| Compound | Symmetry | Theory | Remark | Result |
|---|---|---|---|---|
| MgSn3O4 | Cm | DFT-PBE | - | volume of the conventional unit cell (16 atoms) 291.0 Å³ |
| Ba2FeTaO6 | Fm-3m, No. 225 | r²SCAN+rVV10 | not the ground state | volume of the conventional unit cell (40 atoms) 529.5 Å³; volume per atom 13.24 Å³ |
| Mg11Ti4O16 | C2, No. 5 | r²SCAN+U | - | volume of the conventional unit cell (62 atoms) 610.1 Å³ |
| Fe3Co3Ge2 | Pn-3m, No. 224 | DFT (r2SCAN) | - | volume of the conventional unit cell 183.4 Å³; number of formula units Z 2 |